PdTe2 [Pa-3] | PBE | unit cell volume (Z = 4): 298.7 Å³
ZnCo2Y [R3m] | PBEsol | conventional cell volume (hexagonal axes): 196.1 Å³ | number of formula units Z: 3
Sc3PtNa4O8 [C2/m] | r2SCAN | unit cell volume: 372.8 Å³ | number of atoms in the cell: 32 | volume per atom: 11.65 Å³
rock-salt HgS [Fm-3m] | LAK | unit cell volume: 182.2 Å³ | number of atoms in the cell: 8
NaCl-type AlAs | GFN1-xTB (tight binding) | unit cell volume: 132.4 Å³ | number of formula units Z: 4
AuAg2In [P3m1] | r2SCAN | unit cell volume: 75.14 Å³ | number of atoms in the cell: 4
Al4BP5 [I-4m2] | PBEsol | cell volume V: 370.9 Å³ | number of formula units Z: 2
MgAg2F8 [P21/c] | r2SCAN | volume of the conventional unit cell: 292.4 Å³ | number of atoms in the cell: 22 | volume per atom: 13.29 Å³